First-principles data

VS (space group Pnma, No. 62) by CHGNet 0.3.0 (machine-learned potential) => min. optical phonon freq. at Γ (imag. as negative) 117.4 cm⁻¹